crystal, space group, method, calculated Eg^dir (G0W0+SOC) [eV], calculated offset of the smallest direct gap above the band gap in G0W0 with SOC [eV]
HgCd2SeS2, Cmc2_1, G0W0@r2SCAN (with r2SCAN's spin-orbit coupling added), 1.46, 0.00
AgHgBeInTe4, I-4, G0W0@r2SCAN (with r2SCAN's spin-orbit coupling added), 0.86, 0.00
NbO2I, Cm, G0W0@r2SCAN (with r2SCAN's spin-orbit coupling added), 2.99, 0.43
chalcopyrite BeSnAs2, -, G0W0@r2SCAN (with r2SCAN's spin-orbit coupling added), 1.61, 0.21
ZnInF3, Pm-3m, G0W0@r2SCAN (with r2SCAN's spin-orbit coupling added), 5.22, 0.29
BaLa2Sc2O7, P4_2/mnm, G0W0@r2SCAN (with r2SCAN's spin-orbit coupling added), 6.12, 0.00
In3AsSe3, Pmm2, G0W0@r2SCAN (with r2SCAN's spin-orbit coupling added), 1.22, 0.00
CsAlO2, Cmce, G0W0@r2SCAN (with r2SCAN's spin-orbit coupling added), 6.89, 0.07
OsAsSe, P2_1/c, G0W0@r2SCAN (with r2SCAN's spin-orbit coupling added), 1.53, 0.23